* AlIn4P4Sb in No. 44: LAK unit cell volume 544.2 Å³, number of formula units Z 2
* monoclinic cobalt monogermanide: MACE-MPA-0 (machine-learned potential) unit cell volume (Z = 8) 211.5 Å³